First-principles data

* Li-doped (10^18 cm⁻³) ZnTe alloyed with 45% MgTe and grown at 500 °C with an anion share of 1: VASP (PBEsol with hybrid band edges) (remark: in holes, at the solubility limit) log10 of the maximum achievable doping in cm⁻³ 14.61
* 10^19.2 cm⁻³ B-doped Ge–50 at.% Si grown at a temperature of 900 °C: VASP (PBEsol with hybrid band edges) (remark: in holes, at the solubility limit) log10 of the maximum achievable doping in cm⁻³ 19.31
* diamond (C) with 10^19 cm⁻³ of boron incorporated during growth at 900 °C: our DFT code (r²SCAN) (remark: in holes, at the solubility limit) log10 of the maximum achievable doping in cm⁻³ 17.47
* WSe2:Nb ([Nb] = 10^17.5 cm⁻³, growth temperature 1100 °C, anion share 0.12): our DFT code (r²SCAN) (remark: in holes, at the solubility limit) log10 of the maximum achievable doping in cm⁻³ 21.08
* WS2:Nb ([Nb] = 10^20.7 cm⁻³, growth temperature 900 °C, anion share 0.9): VASP (PBEsol with hybrid band edges) (remark: in holes, at the solubility limit) log10 of the maximum achievable doping in cm⁻³ 20.09
* boron-doped 4H-SiC with a doping concentration of 10^16.7 cm⁻³, grown at 1550 °C, an anion share of 1 and a hydrogen pressure of 10^−1 bar: VASP (PBEsol) (remark: hydrogen from H2 or its compound with the anion, whichever gives it the lower chemical potential; in holes, at the solubility limit) log10 of the maximum achievable doping in cm⁻³ 18.44
* BP:Be ([Be] = 10^19.05 cm⁻³, growth temperature 1100 °C, anion share 0.2): VASP (PBEsol) (remark: in holes, at the solubility limit) log10 of the maximum achievable doping in cm⁻³ 19.73
* GaAs with 5% GaP, doped with 10^17 cm⁻³ Mg, grown at 750 °C with anion share 0: our DFT code (r²SCAN) (remark: in holes, at the solubility limit) log10 of the maximum achievable doping in cm⁻³ 18.76